DFT results

1. thortveitite (scandium disilicate) [C2/m], Mg-for-Sc substitution: r²SCAN with HSE06 band edges (remark: further charges may be stable) emission width at 300 K (electron capture at charge 0) 0.80 eV
2. wurtzite zinc sulfide, O-for-S substitution, under the most favorable growth conditions for the defect: r²SCAN with HSE06 band edges formation energy with Fermi level at valence band top (charge 0) 0.63 eV, formation energy with Fermi level at valence band top (charge -1) 4.18 eV, formation energy with Fermi level at valence band top (charge -2) 7.81 eV
3. wurtzite aluminum nitride, interstitial Pt diffusion, neutral: HSE06 migration barrier (within the (0 0 1) plane) 1.27 eV
4. hexagonal zirconium monoxide [P$\bar{6}$2m]: HSE06 + spin-orbit coupling undoped carriers of each sign (300 K) 1.7e+19 per cm³, undoped carriers of each sign (600 K) 2.8e+19 per cm³, undoped carriers of each sign (900 K) 4.4e+19 per cm³
5. La2Zn2Al3 [C2/m]: r²SCAN reflectance (450 nm) 62 %, reflectance (550 nm) 60 %, reflectance (633 nm) 59 %, reflectance (650 nm) 59 %
6. Y$_5$Ru$_2$O$_{12}$ (yttrium ruthenium oxide) [C2/m]: r²SCAN shear modulus 79.4 GPa, Young's modulus 206 GPa, Poisson ratio 0.30, density 5.65 g/cm³, hydrostatic bulk modulus 172 GPa, universal anisotropy index 0.35
7. ZrIr [Pnma]: r²SCAN shear modulus 56.2 GPa, Young's modulus 153 GPa, Poisson ratio 0.36, density 12.8 g/cm³, hydrostatic bulk modulus 183 GPa, universal anisotropy index 0.70
8. TiNb2Co [Imm2]: r²SCAN density of states within about 0.2 eV of the Fermi level 0.967 states/eV per atom, mean Fermi velocity 2.862 10⁵ m/s, spin polarisation near the Fermi level 20.89 %, largest spin moment on one atom 1.522 μB
9. molybdenite (molybdenum disulfide) [P6$_3$/mmc], Sn-for-Mo substitution: HSE06 zero phonon line (hole capture at charge -2) 1.01 eV, relaxation energy (hole capture at charge -2) 0.05 eV, emission peak if radiative (hole capture at charge -2) 0.96 eV, emission width at 300 K (hole capture at charge -2) 0.12 eV
10. Hf-Ti-Rh compound HfTi$_2$Rh$_3$ [P4/mmm]: r²SCAN quadrupole coupling size (Ti) 5.57 MHz, highest NQR line (Ti) 1.19 MHz
11. Y$_2$ZnAs$_2$Se [R$\bar{3}$m]: r²SCAN+rVV10 net moment 0.0 μB/atom
12. tetragonal Si$_3$Ge(110) [diamond structure (100)]/tetragonal Ba$_2$ZrS$_4$(001) interface: r²SCAN+rVV10 work of separation 0.63 J/m², shortest distance across 2.13 Å, interface dipole 1.73 eV